Computed values

1. SrAg2TiS4 (space group I222): r²SCAN electron effective mass along the c axis 0.57 m0, electron effective mass m_e* along the b direction 2.6 m0, electron effective mass along a 3.6 m0
2. RbBi(SeO4)2 (space group P-3): r²SCAN effective mass of electrons in the (001) plane 0.59 m0, electron effective mass along the c axis 0.95 m0
3. BaRuO5 (space group R-3c): r²SCAN effective mass of electrons in the (001) plane 7.3 m0, electron effective mass along the c axis 4.4 m0
4. Li2VO(SO4)2 (space group I4cm): r2SCAN+U effective mass of electrons in the (001) plane 10 m0, electron effective mass along the c axis 7.2 m0
5. Sr2Ti6O11N2 (space group Cm): r²SCAN electron effective mass m_e* along the b direction 1.0 m0, electron effective mass along a direction 11° from [101] 3.3 m0, electron effective mass along a direction 16° from [10−1] 12 m0
6. Sr3AlP3 (space group Cmce): r2SCAN+rVV10 electron effective mass along the c axis 0.50 m0, electron effective mass m_e* along the b direction 0.66 m0, electron effective mass along a 0.87 m0
7. C6H11ClNO2Rh (space group P-1): r2SCAN+rVV10 electron effective mass along a direction 2° from [1−10] 4.2 m0, electron effective mass along a direction 4° from [110] 9.8 m0, effective electron mass along c* 16 m0
8. Rb6AuH3Cl2 (space group C2/m): r2SCAN+rVV10 electron effective mass m_e* along the b direction 0.27 m0, electron effective mass along the c axis 0.99 m0